r2SCAN gives Zr2CuAl3 in P6/mmm a Zr 4d projected DOS at the Fermi level (states/eV per Zr atom) of 0.84, a Cu 3d projected DOS at the Fermi level (states/eV per Cu atom) of 0.14 and an Al 3p projected DOS at the Fermi level (states/eV per Al atom) of 0.14.
r2SCAN gives CaAg4In2 in R-3m a Ca 3d projected DOS at the Fermi level (states/eV per Ca atom) of 0.40, an Ag 4d projected DOS at the Fermi level (states/eV per Ag atom) of 0.049, an In 5s projected DOS at the Fermi level (states/eV per In atom) of 0.052 and an In 5p projected DOS at the Fermi level (states/eV per In atom) of 0.66.
r2SCAN gives PtAu5Zn8 in I-4 a Pt 5d projected DOS at the Fermi level (states/eV per Pt atom) of 0.18, an Au 5d projected DOS at the Fermi level (states/eV per Au atom) of 0.056 and a Zn 3d projected DOS at the Fermi level (states/eV per Zn atom) of 0.007.
r2SCAN predicts that Ti4GaC2P in P-6m2 has a Ti 3d projected DOS at the Fermi level (states/eV per Ti atom) of 0.82, a Ga 4s projected DOS at the Fermi level (states/eV per Ga atom) of 0.022, a Ga 4p projected DOS at the Fermi level (states/eV per Ga atom) of 0.17, a C 2p projected DOS at the Fermi level (states/eV per C atom) of 0.055 and a P 3p projected DOS at the Fermi level (states/eV per P atom) of 0.26.
r2SCAN predicts that Pd4AuAl in Cmmm has a Pd 4d projected DOS at the Fermi level (states/eV per Pd atom) of 0.32, an Au 5d projected DOS at the Fermi level (states/eV per Au atom) of 0.11 and an Al 3p projected DOS at the Fermi level (states/eV per Al atom) of 0.19.
r²SCAN+U predicts that Ba2Ti2O5 in Pmmm has a Ba 5d projected DOS at the Fermi level (states/eV per Ba atom) of 0.051, a Ti 3d projected DOS at the Fermi level (states/eV per Ti atom) of 0.50 and an O 2p projected DOS at the Fermi level (states/eV per O atom) of 0.015.
r2SCAN predicts that Ti2Pt2In in P4/mbm has a Ti 3d projected DOS at the Fermi level (states/eV per Ti atom) of 1.04, a Pt 5d projected DOS at the Fermi level (states/eV per Pt atom) of 0.25, an In 5s projected DOS at the Fermi level (states/eV per In atom) of 0.027 and an In 5p projected DOS at the Fermi level (states/eV per In atom) of 0.26.
r²SCAN+rVV10 gives Mg2In3Bi4 in C2/m an In 5s projected DOS at the Fermi level (states/eV per In atom) of 0.12, an In 5p projected DOS at the Fermi level (states/eV per In atom) of 0.16, a Bi 6s projected DOS at the Fermi level (states/eV per Bi atom) of 0.025 and a Bi 6p projected DOS at the Fermi level (states/eV per Bi atom) of 0.42.
r2SCAN predicts that MnFe3Si4 in R3 has a Mn 3d projected DOS at the Fermi level (states/eV per Mn atom) of 0.67, a Fe 3d projected DOS at the Fermi level (states/eV per Fe atom) of 1.04 and a Si 3p projected DOS at the Fermi level (states/eV per Si atom) of 0.055.
r2SCAN gives V6FeRh in Cmmm a V 3d projected DOS at the Fermi level (states/eV per V atom) of 0.66, a Fe 3d projected DOS at the Fermi level (states/eV per Fe atom) of 0.44 and a Rh 4d projected DOS at the Fermi level (states/eV per Rh atom) of 0.27.
r2SCAN predicts that NpCd11 in Pm-3m has a Np 6d projected DOS at the Fermi level (states/eV per Np atom) of 0.66, a Np 5f projected DOS at the Fermi level (states/eV per Np atom) of 0.34 and a Cd 4d projected DOS at the Fermi level (states/eV per Cd atom) of 0.004.
r2SCAN gives CaMg2Pd2Ge2 in R-3m a Ca 3d projected DOS at the Fermi level (states/eV per Ca atom) of 0.43, a Pd 4d projected DOS at the Fermi level (states/eV per Pd atom) of 0.69, a Ge 4s projected DOS at the Fermi level (states/eV per Ge atom) of 0.033 and a Ge 4p projected DOS at the Fermi level (states/eV per Ge atom) of 1.50.